ZnGaAlO4 (P4122) by DFT-r2SCAN => unit cell volume (28 atoms) 276.1 Å³
CCl2F2 (Fdd2) by rVV10 => unit cell volume 754.8 Å³, number of atoms in the cell 40
Li<sub>8</sub>B<sub>18</sub>O (C2/m) by DFT-r2SCAN => unit cell volume (Z = 2) 478.4 Å³
Ti<sub>7</sub>Pb<sub>8</sub>GeO<sub>24</sub> (Pm-3m) by DFT-HSE06 => unit cell volume (40 atoms) 478.8 Å³
B<sub>2</sub>CSe (I-42d) by DFT-PBEsol => unit cell volume (16 atoms) 155.3 Å³
Ni<sub>2</sub>La<sub>2</sub>O<sub>5</sub> (P4<sub>2</sub>/m) by DFT-HSE06 => unit cell volume (Z = 2) 235.1 Å³, volume per atom 13.06 Å³
Zn<sub>13</sub>Ag<sub>5</sub>Mo<sub>2</sub> (R-3m) by DFT-r2SCAN => unit cell volume (hexagonal axes) 890.4 Å³, number of formula units Z 3, volume per atom 14.84 Å³
rhombohedral Ni<sub>3</sub>C by SG4 => unit cell volume (hexagonal axes) 228.0 Å³, number of atoms in the cell 24